Computed values

Q: What does r2SCAN with HSE06 band edges give for magnesium-site lithium (Li_Mg) in CaMgGe (No. 62) (in the growth that favours it most) (remark: Its formation energy is below zero at every Fermi level, so either the crystal takes up this defect in bulk, or a competing phase that would limit it isn't listed)?
A: The defect formation energy at mid-gap is -0.31 eV.

Task: estimate the r2SCAN with HSE06 band edges result for silicon-site vanadium in 4H-carborundum (No. 186) (site 2a at 0 0 0, in the growth that favours it most).
Answer: defect formation energy at mid-gap 2.74 eV

Q: What does r2SCAN with HSE06 band edges give for Si on P's site in MgP4 (P21/c) (site 4e at 0.4 0.61 0.1, in the growth that favours it most)?
A: The defect formation energy at mid-gap is 1.02 eV.

Q: What does r2SCAN+rVV10 with HSE06 band edges give for cadmium-site indium (In_Cd) in BeCdSn2As4 (No. 82) (in the growth that favours it most) (remark: further charges may be stable)?
A: The defect formation energy at mid-gap is 0.00 eV.

Q: What does r2SCAN with HSE06 band edges give for a gallium-site vacancy (V_Ga) in monoclinic monocalcium gallate (site 4e at 0.3 0.1 0.89, in the growth that favours it most) (remark: further charges may be stable)?
A: The defect formation energy at mid-gap is 4.38 eV.

Q: What does r2SCAN with HSE06 band edges give for Si on Ga's site in Ga2O3 (Pbcn) (in the growth that favours it most)?
A: The defect formation energy at mid-gap is 0.08 eV.

Task: estimate the r2SCAN with HSE06 band edges result for Cl on S's site in NaErS2 (R-3m) (in the growth that favours it most) (remark: further charges may be stable).
Answer: defect formation energy at mid-gap -0.62 eV

Task: estimate the r2SCAN with HSE06 band edges result for a magnesium-site vacancy (V_Mg) in clinopyroxene calcium magnesium disilicate (in the growth that favours it most) (remark: further charges may be stable).
Answer: defect formation energy at mid-gap 1.87 eV